r2SCAN gives Ba2Mg6Zn3 (P-62m) a formation energy from the elements of -0.06 eV atom⁻¹. r2SCAN gives N3 Pu2 Tc1 (Immm) a formation energy from the elements of -1.19 eV atom⁻¹. r2SCAN gives B3 Mn1 V1 (Cmcm) a formation energy from the elements of -0.67 eV atom⁻¹. r2SCAN+rVV10 gives NaInTaCl6 (P-31c) a formation energy from the elements of -1.54 eV atom⁻¹. r2SCAN+rVV10 predicts that C13H11NO5 (P-1) has a formation energy from the elements of -0.36 eV atom⁻¹. PBEsol gives La1 Rb1 S1 Te1 (R3m) a formation energy from the elements of -1.66 eV atom⁻¹. r2SCAN+rVV10 gives Cl6 Fr2 Pd1 (Fm-3m) a formation energy from the elements of -1.50 eV atom⁻¹. PET-OMat-S (machine-learned potential) gives Hf2MoN (Immm) a formation energy from the elements of -0.67 eV atom⁻¹. r2SCAN gives LiHC2O2 (P-1) a formation energy from the elements of -1.11 eV atom⁻¹. r2SCAN predicts that Ag4 Ba1 Ca2 La1 (R-3m) has a formation energy from the elements of -0.26 eV atom⁻¹. r2SCAN gives BaSrZn2O2S2 (P3m1) a formation energy from the elements of -2.03 eV atom⁻¹. r2SCAN predicts that BaPdNpS3 (P21/m) has a formation energy from the elements of -1.79 eV atom⁻¹.